Simulation summary

AlSiO3 [No. 162], positive charge carriers (holes) by r2SCAN with spin–orbit coupling → peak τ-scaled power factor σS²/τ at 300 K under the constraint abs(S) ≥ 100 μV K⁻¹ 6.5 ×10¹⁰ W/(m K² s)
Hf3O3N2 [No. 36], conduction electrons by r2SCAN with spin–orbit coupling → maximum power factor divided by relaxation time at 300 K 19 ×10¹⁰ W/(m K² s), maximum power factor divided by relaxation time at 600 K 41 ×10¹⁰ W/(m K² s), maximum power factor divided by relaxation time at 900 K 55 ×10¹⁰ W/(m K² s)
Ca2HfS4 [No. 65], conduction electrons by r2SCAN with spin–orbit coupling → maximum power factor divided by relaxation time at 300 K 9.1 ×10¹⁰ W/(m K² s), maximum power factor divided by relaxation time at 600 K 28 ×10¹⁰ W/(m K² s), maximum power factor divided by relaxation time at 900 K 47 ×10¹⁰ W/(m K² s)
In4SeS3 [No. 31], conduction electrons by HSE06 with spin–orbit coupling → maximum power factor divided by relaxation time at 300 K 3.3 ×10¹⁰ W/(m K² s), maximum power factor divided by relaxation time at 600 K 9.2 ×10¹⁰ W/(m K² s), maximum power factor divided by relaxation time at 900 K 19 ×10¹⁰ W/(m K² s)
RbC2N7O6 [No. 2], positive charge carriers (holes) by r2SCAN with spin–orbit coupling (remark: The holes are so heavy that they may hop rather than move in bands, which the calculation assumes) → maximum power factor divided by relaxation time at 300 K 3.0 ×10¹⁰ W/(m K² s), maximum power factor divided by relaxation time at 600 K 2.3 ×10¹⁰ W/(m K² s), maximum power factor divided by relaxation time at 900 K 2.0 ×10¹⁰ W/(m K² s)
monazite-type YPO4, positive charge carriers (holes) by r2SCAN with spin–orbit coupling (remark: The holes are so heavy that they may hop rather than move in bands, which the calculation assumes) → maximum power factor divided by relaxation time at 300 K 10 ×10¹⁰ W/(m K² s), maximum power factor divided by relaxation time at 600 K 14 ×10¹⁰ W/(m K² s), maximum power factor divided by relaxation time at 900 K 14 ×10¹⁰ W/(m K² s)
BaLaAuTe2Se [No. 63], conduction electrons by HSE06 with spin–orbit coupling → maximum power factor divided by relaxation time at 300 K 4.7 ×10¹⁰ W/(m K² s), maximum power factor divided by relaxation time at 600 K 15 ×10¹⁰ W/(m K² s), maximum power factor divided by relaxation time at 900 K 28 ×10¹⁰ W/(m K² s)
HoPdBi [No. 216], conduction electrons by HSE06 hybrid DFT → maximum power factor divided by relaxation time at 300 K 24 ×10¹⁰ W/(m K² s), maximum power factor divided by relaxation time at 600 K 59 ×10¹⁰ W/(m K² s), maximum power factor divided by relaxation time at 900 K 99 ×10¹⁰ W/(m K² s)
GaAlO3 [No. 33], positive charge carriers (holes) by r2SCAN with spin–orbit coupling (remark: The holes are so heavy that they may hop rather than move in bands, which the calculation assumes) → maximum power factor divided by relaxation time at 300 K 10 ×10¹⁰ W/(m K² s)
SrSnTa2O7 [I-4m2], electrons by HSE06 with spin–orbit coupling → maximum power factor divided by relaxation time at 300 K 6.0 ×10¹⁰ W/(m K² s), maximum power factor divided by relaxation time at 600 K 16 ×10¹⁰ W/(m K² s), maximum power factor divided by relaxation time at 900 K 28 ×10¹⁰ W/(m K² s)
Na2Mg2RuH8 [No. 55], conduction electrons by HSE06 with spin–orbit coupling → maximum power factor divided by relaxation time at 300 K 13 ×10¹⁰ W/(m K² s), maximum power factor divided by relaxation time at 600 K 30 ×10¹⁰ W/(m K² s), maximum power factor divided by relaxation time at 900 K 49 ×10¹⁰ W/(m K² s)
Sr(AsF6)F [No. 2], positive charge carriers (holes) by HSE06 with spin–orbit coupling → maximum power factor divided by relaxation time at 300 K 12 ×10¹⁰ W/(m K² s), maximum power factor divided by relaxation time at 600 K 12 ×10¹⁰ W/(m K² s), maximum power factor divided by relaxation time at 900 K 12 ×10¹⁰ W/(m K² s)
YScO2Se [No. 11], positive charge carriers (holes) by HSE06 with spin–orbit coupling → maximum power factor divided by relaxation time at 300 K 11 ×10¹⁰ W/(m K² s), maximum power factor divided by relaxation time at 600 K 24 ×10¹⁰ W/(m K² s), maximum power factor divided by relaxation time at 900 K 36 ×10¹⁰ W/(m K² s)
epsilon-CoSi, conduction electrons by HSE06 with spin–orbit coupling → maximum power factor divided by relaxation time at 300 K 4.6 ×10¹⁰ W/(m K² s), maximum power factor divided by relaxation time at 600 K 17 ×10¹⁰ W/(m K² s), maximum power factor divided by relaxation time at 900 K 31 ×10¹⁰ W/(m K² s)
Li2GeO3 [No. 36], conduction electrons by r2SCAN with spin–orbit coupling → maximum power factor divided by relaxation time at 300 K 3.0 ×10¹⁰ W/(m K² s), maximum power factor divided by relaxation time at 600 K 8.3 ×10¹⁰ W/(m K² s), maximum power factor divided by relaxation time at 900 K 15 ×10¹⁰ W/(m K² s)
TlCuPS3 [No. 14], conduction electrons by r2SCAN with spin–orbit coupling → maximum power factor divided by relaxation time at 300 K 5.3 ×10¹⁰ W/(m K² s), maximum power factor divided by relaxation time at 600 K 14 ×10¹⁰ W/(m K² s), maximum power factor divided by relaxation time at 900 K 20 ×10¹⁰ W/(m K² s)
AgTiVO5 [No. 15], positive charge carriers (holes) by r2SCAN with spin–orbit coupling (remark: The undoped crystal's own electrons and holes change the coefficient by 10 μV/K or more up to 10¹⁸ per cm³ at 900 K, and the second set's often at heavier doping and lower temperature too. Those values hang on the gap, and on giving electrons and holes the same relaxation time. r2SCAN usually makes a gap too narrow. HSE06 gives these bands a gap of 2.74 eV; The holes are so heavy that they may hop rather than move in bands, which the calculation assumes) → maximum power factor divided by relaxation time at 300 K 13 ×10¹⁰ W/(m K² s), maximum power factor divided by relaxation time at 600 K 13 ×10¹⁰ W/(m K² s), maximum power factor divided by relaxation time at 900 K 11 ×10¹⁰ W/(m K² s)
Sr2Zr3O8 [C2/m], electrons by HSE06 with spin–orbit coupling → maximum power factor divided by relaxation time at 300 K 5.9 ×10¹⁰ W/(m K² s), maximum power factor divided by relaxation time at 600 K 18 ×10¹⁰ W/(m K² s), maximum power factor divided by relaxation time at 900 K 33 ×10¹⁰ W/(m K² s)
Ba4Bi2O [I4mm], electrons by r2SCAN with spin–orbit coupling (remark: The undoped crystal's own electrons and holes change the coefficient by 10 μV/K or more up to 10¹⁸ per cm³ at 600 K and up to 10¹⁹ at 900 K, and the second set's often at heavier doping and lower temperature too. Those values hang on the gap, and on giving electrons and holes the same relaxation time. r2SCAN usually makes a gap too narrow. HSE06 gives these bands a gap of 0.49 eV) → maximum power factor divided by relaxation time at 300 K 4.6 ×10¹⁰ W/(m K² s), maximum power factor divided by relaxation time at 900 K 27 ×10¹⁰ W/(m K² s)
RbSb2 [C2/m], holes by r2SCAN with spin–orbit coupling (remark: The undoped crystal's own electrons and holes change the coefficient by 10 μV/K or more up to 10¹⁸ per cm³ at 600 K and up to 10¹⁹ at 900 K, and the second set's often at heavier doping and lower temperature too. Those values, of which some even have their sign reversed, hang on the gap, and on giving electrons and holes the same relaxation time. r2SCAN usually makes a gap too narrow. HSE06 gives these bands a gap of 0.83 eV) → maximum power factor divided by relaxation time at 300 K 3.7 ×10¹⁰ W/(m K² s), maximum power factor divided by relaxation time at 600 K 10 ×10¹⁰ W/(m K² s), maximum power factor divided by relaxation time at 900 K 16 ×10¹⁰ W/(m K² s)
ZrTe5 [Cm], electrons by r2SCAN with spin–orbit coupling (remark: The undoped crystal's own electrons and holes change the coefficient by 10 μV/K or more up to 10¹⁸ per cm³ at 300 K, up to 10¹⁹ at 600 K and up to 10²⁰ at 900 K, and the second set's often at heavier doping and lower temperature too. Those values, of which some even have their sign reversed, hang on the gap, and on giving electrons and holes the same relaxation time. r2SCAN usually makes a gap too narrow. HSE06 gives these bands a gap of 0.29 eV) → peak τ-scaled power factor σS²/τ at 300 K under the constraint abs(S) ≥ 100 μV K⁻¹ 11 ×10¹⁰ W/(m K² s)
Cu4HfS4 [No. 121], positive charge carriers (holes) by HSE06 with spin–orbit coupling → maximum power factor divided by relaxation time at 300 K 32 ×10¹⁰ W/(m K² s), maximum power factor divided by relaxation time at 600 K 54 ×10¹⁰ W/(m K² s), maximum power factor divided by relaxation time at 900 K 62 ×10¹⁰ W/(m K² s)
antiperovskite Rb3AuO, positive charge carriers (holes) by r2SCAN with spin–orbit coupling (remark: The undoped crystal's own electrons and holes change the coefficient by 10 μV/K or more up to 10¹⁹ per cm³ at 300 K, up to 10²⁰ at 600 K and up to 10²¹ at 900 K, and the second set's often at heavier doping and lower temperature too. Those values, of which some even have their sign reversed, hang on the gap, and on giving electrons and holes the same relaxation time. r2SCAN usually makes a gap too narrow. HSE06 gives these bands a gap of 0.94 eV) → maximum power factor divided by relaxation time at 300 K 51 ×10¹⁰ W/(m K² s), maximum power factor divided by relaxation time at 600 K 89 ×10¹⁰ W/(m K² s), maximum power factor divided by relaxation time at 900 K 88 ×10¹⁰ W/(m K² s)
Bi5CuS8 [C2], holes by r2SCAN with spin–orbit coupling (remark: The undoped crystal's own electrons and holes change the coefficient by 10 μV/K or more up to 10²⁰ per cm³ at 300 K, up to 10²⁰ at 600 K and up to 10²¹ at 900 K, and the second set's often at heavier doping and lower temperature too. Those values, of which some even have their sign reversed, hang on the overlap, and on giving electrons and holes the same relaxation time. r2SCAN can close a real gap. HSE06 gives these bands a gap of 0.32 eV) → peak τ-scaled power factor σS²/τ at 900 K under the constraint abs(S) ≥ 100 μV K⁻¹ 15 ×10¹⁰ W/(m K² s)